With r2SCAN meta-GGA, we obtain for As2 Fe1 Nb2 Ru1 [Pm] a mean Bader effective charge Q<sub>B</sub> of Nb of 1.27 e, a mean Bader effective charge Q<sub>B</sub> of Fe of -0.42 e, a mean Bader effective charge Q<sub>B</sub> of Ru of -0.77 e and a mean Bader effective charge Q<sub>B</sub> of As of -0.67 e.